KFe2As2 in I4/mmm by PBE (remark: other calculations of this phase find no net moment) → magnetic moment per formula unit 1.58 μB
IrLiSn₂ in P3̄m1 by r2SCAN+rVV10 → net magnetic moment 0.00 μB per formula unit
HfVO4F in P4/n by r2SCAN+rVV10 → net moment per formula unit 0.00 μB
Fe₃Ni₇PdPt in Pmmm by HSE12s (remark: doubtful: the cell isn't fully relaxed; another spin order may be lower) → total spin moment 17.63 μB/formula unit
Cs₂O₃Zr in Cmcm by r2SCAN+rVV10 → net magnetic moment 0.00 μB/formula unit
LaAgAu in Pnma by r2SCAN → net magnetic moment 0.00 μB/formula unit
LiZn₂ in P6₃/mmc by r2SCAN+rVV10 → total magnetic moment 0.00 μB/formula unit
Ag₂Cr₂S₆Sb in C2/m by PBEsol+U+SOC (remark: other calculations of this phase find no net moment) → total spin moment 5.00 μB/formula unit
AgPdCrO4 in Imma by r2SCAN+U → net magnetisation 0.00 μB per formula unit
Ba₂InLaO₅ in P4̄2m by r2SCAN → net magnetic moment 0.00 μB/formula unit
Cr₂NiSi₃Ta₃ in Amm2 by PBE → net magnetic moment 0.00 μB/formula unit
EuAl4 in I4/mmm by r2SCAN → magnetic moment 7.04 μB/formula unit
witherite (BaCO₃) by r2SCAN → total spin moment 0.00 μB/formula unit
CsNa₂PS₄ in I4̄2m by r2SCAN → magnetic moment 0.00 μB per formula unit
Th2S3-type O₃Ti₂ by r2SCAN+rVV10 → magnetic moment 0.00 μB/formula unit
Ba2Ir3O8 in C2/m by r2SCAN → total magnetization per formula unit 3.00 μ_B